Computed values

With DFT (r2SCAN), we obtain for FeIn2Si (P4/nmm) a unit cell volume of 1459 Å³, a number of formula units Z of 20 and a volume per atom of 18.24 Å³.
With PET-OMat-S+D3(BJ) (machine-learned potential), we obtain for tetragonal Rb2TeCl4Br2 (I4/mmm) a unit cell volume of 569.6 Å³ and a number of atoms in the cell of 18.
Calculations on ThSi (Pnma) with vdW-DF2 yield a unit cell volume of 213.0 Å³ and a number of atoms in the cell of 8.
With r2SCAN+rVV10, we obtain for monoclinic Ga2LiBr6Cl (P21) a unit cell volume of 664.8 Å³, a number of atoms in the cell of 20 and a volume per atom of 33.24 Å³.
Calculations on Ba2MgGe2O7 (P-421m) with hybrid DFT (HSE06) yield a unit cell volume (Z = 2) of 392.2 Å³.
Calculations on tetragonal Mg12SbTe10I (P-4m2) with r2SCAN+rVV10 yield a unit cell volume (Z = 2) of 1603 Å³.
With PET-OMat-S (machine-learned potential), we obtain for V2MoRh (Fm-3m) a unit cell volume of 225.4 Å³ and a number of formula units Z of 4.
With hybrid DFT (HSE06), we obtain for ScYIr4 (F-43m) a unit cell volume (24 atoms) of 409.9 Å³.
With r2SCAN+D3(BJ), we obtain for TiSSe (P2/m) a unit cell volume (Z = 2) of 122.8 Å³.
With Stillinger-Weber (force field), we obtain for rhombohedral Cd3HgS3Se (R3m) a unit cell volume (hexagonal axes) of 614.4 Å³ and a number of formula units Z of 3.
Calculations on sphalerite-type CdSe with vdW-DF-cx yield a unit cell volume (8 atoms) of 225.7 Å³.
With r2SCAN+rVV10, we obtain for tetragonal InTlSe2 (I4/mcm) a unit cell volume of 447.0 Å³, a number of formula units Z of 4 and a volume per atom of 27.94 Å³.